Calculated properties

Compound & Symmetry & Case & Functional & Result \\
\hline
triclinic C7H3O2N2Cl & P-1, No. 2 & - & r2SCAN+rVV10 & field gradient Vzz (Cl) 37.3 ×10²¹ V/m²; field gradient's asymmetry (Cl) 0.20; quadrupole coupling size (Cl) 73.6 MHz; highest NQR line (Cl) 37.0 MHz \\
cubic Nd3TlN & Pm-3m, No. 221 & - & r²SCAN & shear modulus 56 GPa; Young's modulus 136 GPa \\
Chevrel-phase TmMo6S8 & - & - & r²SCAN & absorption of a small sphere in water (400 to 700 nm) 8.1 μm²/μm³; absorption of a small sphere in water (700 to 1350 nm) 1.1 μm²/μm³ \\
rhombohedral In2Al3P3Sb2 & R3m, No. 160 & same cell size and shape as Ga2Al3P3Sb2 & LDA & density of states within about 0.2 eV of the Fermi level 0.085 states/eV per atom \\